| compound | symmetry | functional | ΔE to next VB (same spin) [eV] |
|---|---|---|---|
| Rb2Co3S4 | Ibam, no. 72 | DFT (r2SCAN) | 0.00 |
| Ca2CoTiO6 | P21/c, no. 14 | r2SCAN+U | 0.00 |
| Sr5NpN5 | C2, no. 5 | DFT (r2SCAN) | 0.08 |
| Rb3Sc3NpS8 | R-3m | r2SCAN+rVV10 | 0.22 |
| MgV2O5 | Cmcm | r2SCAN+U | 0.00 |
| KBaFeO3 | Cmce, no. 64 | r2SCAN+U | 0.00 |
| La6MnBr10 | P-1 | r2SCAN+rVV10 | 0.03 |
| Li3Cr2NpS6 | C2/m, no. 12 | DFT (r2SCAN) | 0.17 |
| CoRuAsO6 | P-31c, no. 163 | r2SCAN+U | 0.00 |
| KTl3Pu2Se6 | C2/m, no. 12 | r2SCAN+rVV10 | 0.00 |
| CsBa2CoO4 | Cmcm, no. 63 | r2SCAN+U | 0.00 |
| BaNi2S3 | Cmcm | DFT (r2SCAN) | 0.08 |